Crystal	Symmetry	Functional	Result
CrZrTaO₆	P4₂nm, no. 102	r2SCAN+U and HSE06	elastic constant (C11) 285 GPa; elastic constant (C12) 196 GPa; elastic constant (C13) 157 GPa; elastic constant (C33) 462 GPa; elastic constant (C44) 106 GPa; elastic constant (C66) 216 GPa
Nb2SiTe4	P-1	r2SCAN+rVV10	elastic constant (C44) 19.7 GPa; elastic constant (C55) 65.2 GPa; elastic constant (C66) 13.9 GPa; elastic constant (C14) 7.7 GPa; elastic constant (C15) 0.8 GPa; elastic constant (C16) -2.8 GPa